{"compound": "double perovskite Ca2FeWO6", "space_group": "P21/c", "method": "r2SCAN+U", "cell volume V (20 atoms) [Å³]": 236.0}
{"compound": "orthorhombic intermetallic Nb3Mo3PtAl", "space_group": "Pmm2", "method": "r2SCAN+rVV10", "cell volume V [Å³]": 130.6, "number of formula units Z": 1}